DFT-r2SCAN gives Sn2GaAu3 in I4/mmm, No. 139 an average Bader charge of Au of -0.74 e, an average Bader charge of Ga of 0.64 e and an average Bader charge of Sn of 0.79 e. DFT-r2SCAN predicts that Ba2Ge3Si in Fmmm has a C_abs/V of a small sphere in water (400–700 nm) of 18 μm²/μm³ and a C_abs/V of a small sphere in water (700–1350 nm) of 8.6 μm²/μm³. r2SCAN+U gives VMgSi2O6 in C2/c, No. 15 a Vzz at the Mg nucleus of -2.50 ×10²¹ V/m², a ηQ(Mg) of 0.08, an unsigned quadrupole coupling constant (QCC) of Mg of 12.0 MHz, a maximum magnesium nuclear quadrupole resonance (NQR) frequency of 3.61 MHz, a Vzz at the V nucleus of 0.73 ×10²¹ V/m² and a ηQ(V) of 0.07. DFT-r2SCAN predicts that AlFe4Mn in P-1, No. 2 has a mean E_vac for a set of vacancies of 1.72 eV. r2SCAN, with independent particles predicts that TcOs2Al3Ge2 in P4/mmm has a film k at 193 nm of 2.76, an index of refraction of the film at 193 nm of 2.40 and a film thickness required to reach an optical density of 3 at 193 nm of 37 nm. r2SCAN shifted to the HSE06 gap predicts that Cd4Al6PoO12 in I-43m has a photon energy at which the direct absorption coefficient reaches 10 μm⁻¹ of 3.97 eV, a direct contribution to the absorption coefficient at 589 nm of 0.00 per μm and a photovoltaic efficiency limit of a 0.5 μm film from direct optical transitions of 1.9 %. r2SCAN+rVV10 predicts that HfSi(110) (Pnma) on a LiRhO2(0001) (R-3m) substrate (remark: this method failed a lab check: work of separation) has a work of separation per unit area of 1.06 J m-2. r2SCAN+rVV10 with HSE06 band edges gives a H_i center in AgRbSe4 in P2_12_12_1, No. 19 (at the defect's most favorable μ limit) a ΔHf (EF = E_VBM + Eg/2) of 1.21 eV. DFT-PBEsol gives Ni2PdPtMn2 in P4/mmm, No. 123 (at a pressure of 4 GPa) an electronic DOS in a window of about ±0.2 eV centered on the Fermi energy of 1.085 states/eV per atom, a spin polarization near the Fermi level of -11.84 % and a max. atomic spin moment ms of 3.508 μB. r2SCAN with spin–orbit coupling gives electrons in CaMg2(SO4)3 in P63/m a thermopower at 900 K for a doping level of 1e+18 cm⁻³ of -589 μV K⁻¹, a thermopower at 900 K for a doping level of 1e+19 cm⁻³ of -391 μV K⁻¹, a thermopower at 900 K for a doping level of 1e+20 cm⁻³ of -202 μV K⁻¹ and a thermopower at 900 K for a doping level of 1e+21 cm⁻³ of -55 μV K⁻¹. DFT-r2SCAN predicts that AuP in Imma (at 300 K) has a 50% quantile of the κL-weighted phonon frequency distribution for a 100 nm grain size of 64 cm⁻¹ and a 90% quantile of the κL-weighted phonon frequency distribution for a 100 nm grain size of 223 cm⁻¹. DFT-HSE06 gives Zr7O11N2 in P1, No. 1 a mean atomic volume of 11.6 Å³/atom.